First-principles data

PBEsol run on Li4Zn4Sb3P (space group #215) finished: conventional cell volume = 232.7 Å³, number of formula units Z = 1
r²SCAN+rVV10 run on PbBi6PtI12 (space group #148) finished: conventional cell volume (hexagonal axes, 60 atoms) = 2424 Å³